Computed values

cubic NaCl(100) on rhombohedral RbErS2(10-11) / r2SCAN+rVV10 with HSE06 band edges (remark: 4f levels left out) / valence offset (film less substrate) -2.26 eV / conduction offset (film less substrate) 1.26 eV
Ca2NiPd2 (Cmce), (021) surface, no spin / r2SCAN meta-GGA / surface energy 1.05 J/m2
TaNbN2 (P3m1) / PET-MAD-S 1.6 (machine-learned potential) / elastic constant C44 36.66 GPa / Poisson's ratio (Hill average) 0.386 / longitudinal speed of sound in a polycrystal 5.752 km/s / transverse speed of sound in a polycrystal 2.476 km/s / elastic Debye temperature 354.7 K
KRhSe2 (P-3m1, trigonal) / HSEsol / theoretical band gap 1.77 eV
Ni2S4Sr (P21/m, monoclinic) / r2SCAN with spin–orbit coupling (remark: The undoped crystal's own electrons and holes change the coefficient by 10 μV/K or more up to 10¹⁹ per cm³ at 600 K and up to 10²⁰ at 900 K, and the second set's often at heavier doping and lower temperature too. Those values, of which some even have their sign reversed, hang on the gap, and on giving electrons and holes the same relaxation time. r2SCAN usually makes a gap too narrow) / undoped Seebeck coefficient (600 K) -473 μV/K / undoped Seebeck coefficient (900 K) -353 μV/K
AsCa3Na3Sb2 (P-62m, hexagonal) / HSE06 hybrid DFT / volume 27.5 Å³/atom
ordered Y2CSe0.5S0.5 (P-6m2, hexagonal) / r2SCAN meta-GGA / shear modulus 75.0 GPa / Young's modulus 182 GPa / Poisson ratio 0.22 / density 5.15 g/cm³ / hydrostatic bulk modulus 107 GPa / universal anisotropy index 0.03
BaCu2O2 (I41/amd, tetragonal), O self-interstitial (O_i), in the growth that favours it most / r2SCAN with HSE06 band edges / formation energy with Fermi level at valence band top (charge -1) 2.43 eV / formation energy with Fermi level at valence band top (charge -2) 4.69 eV
UCo2P2 (P4/nmm), (100) surface, ending in UCo2P2 over UCo2P2 / r2SCAN meta-GGA / surface energy 1.63 J/m2
AuCo2Hf3 (P4/mmm, tetragonal) / r2SCAN meta-GGA / energy of formation -0.41 eV/atom
film of Ni2Si on Si(111), with Ba segregation / r2SCAN with HSE06 band edges (remark: this method failed its lab check) / electron barrier 0.08 eV / hole barrier 1.04 eV
ordered GeTe0.5Se0.5 (Pm, monoclinic) / r2SCAN+rVV10 / reflectance (450 nm) 61 % / reflectance (550 nm) 64 % / reflectance (633 nm) 63 % / reflectance (650 nm) 63 %
Ca2O6Os (P42/mnm, tetragonal) / HSE06 hybrid DFT / theoretical band gap 2.02 eV
B6Sc2Ta (P6/mmm, hexagonal) / r2SCAN meta-GGA / unscreened plasma energy of free electrons 5.08 eV / lowest plasmon 21.42 eV / sunlight absorbed by an opaque piece 50 % / daylight through a 10 nm film 25 % / width of hyperbolic range 0.00 eV / mean interband ε2 from 800 to 2500 nm 8.7
BaMnF4 (I4/mcm) / r2SCAN+U / mean electron mass 0.65 m_e
BiCaNa3Sb2Sr2 (010) (Amm2, orthorhombic), 13.9 Å film / DFT (PBEsol) / surface ionization energy 2.70 eV